Simulation summary

DFT-PBEsol predicts that ordered Cd0.5Mg0.5S0.5Te0.5 (Pmm2) (biaxial ε_∥ = -0.75%, (100) plane) has a lowest optical-branch frequency at the BZ center (negative for an imaginary mode) of 49.47 cm⁻¹.

r2SCAN with spin–orbit coupling predicts that holes in Ca2MgMoO6 (P21/c) (remark: The holes are so heavy that they may hop rather than move in bands, which the calculation assumes) has a Seebeck coefficient S at T = 300 K and doping concentration 1e+18 cm⁻³ of 802 uV/K, a Seebeck coefficient S at T = 300 K and doping concentration 1e+19 cm⁻³ of 604 uV/K, a Seebeck coefficient S at T = 300 K and doping concentration 1e+20 cm⁻³ of 406 uV/K and a Seebeck coefficient S at T = 300 K and doping concentration 1e+21 cm⁻³ of 215 uV/K.